## Rb2Sr2GeNb2O10 (Ccce, orthorhombic)
DFT (r2SCAN) results
M_tot: 0.00 μB per formula unit

## ThTe2Br2 (C2/m, monoclinic)
HSE06+D3 results
M_tot: 0.00 μB per formula unit

## FeCoPd (I4mm, tetragonal)
DFT-PBEsol results
remark: another spin order may be lower
M_tot: 4.88 μB per formula unit

## Cu2CrP2O8 (P-1, triclinic)
PBE+U results
M_tot: 0.00 μB per formula unit

## SrCuN (I4/mmm, tetragonal)
hybrid DFT (HSE06) results
M_tot: 0.00 μB per formula unit

## FeThI5Cl (P1, triclinic)
r2SCAN+U results
M_tot: 0.00 μB per formula unit

## SrYCuS3 (Cmcm, orthorhombic)
hybrid DFT (HSE06) results
M_tot: 0.00 μB per formula unit

## Zn4TlAs3 (Amm2, orthorhombic)
DFT (r2SCAN) results
M_tot: 0.00 μB per formula unit

## VSe2 (P-3m1, trigonal)
PBE+D3(BJ) results
remark: not the ground state
M_tot: 0.44 μB per formula unit

## BeSn4O2(BO3)2 (P-4, tetragonal)
DFT (r2SCAN) results
M_tot: 0.00 μB per formula unit

## A15 V3Ga
DFT (r2SCAN) results
remark: other calculations of this phase find no net moment
M_tot: 1.69 μB per formula unit

## Cs3Gd(PO4)2 (P2_1, monoclinic)
DFT (r2SCAN) results
M_tot: 7.0 μB per formula unit

## LiHfFeAs (F-43m, cubic)
r2SCAN+rVV10 results
M_tot: 0.00 μB per formula unit

## NaSbP2S6 (P2_1, monoclinic)
DFT (r2SCAN) results
M_tot: 0.00 μB per formula unit

## MnP-type FeAs (Pnma)
HSEsol results
remark: not the ground state
M_tot: 1.94 μB per formula unit

## Sr3SnH2 (Cmcm)
hybrid DFT (HSE06) results
M_tot: 0.00 μB per formula unit

## CdI2-type NiTe2
DFT (LDA) results
M_tot: 0.00 μB per formula unit

## CuPd3O4 (Pnnm, orthorhombic)
r2SCAN+U results
M_tot: 0.00 μB per formula unit

## Cs3Ag3As2 (R-3m, rhombohedral)
r2SCAN+rVV10 results
M_tot: 0.00 μB per formula unit

## Ba2FeSnO6 (Fm-3m, cubic)
r2SCAN+U results
M_tot: 4.0 μB per formula unit

## Sr5La5CuNi4O20 (P1)
r2SCAN+U results
remark: the magnetic order is undecided
M_tot: 2.00 μB per formula unit

## RbSO2F (P2_1/m, monoclinic)
r2SCAN+rVV10 results
M_tot: 0.00 μB per formula unit

## Mn3Rh (Pmma)
DFT (r2SCAN) results
M_tot: 0.00 μB per formula unit

## CaAg2Ga (Pnma, orthorhombic)
DFT (r2SCAN) results
M_tot: 0.00 μB per formula unit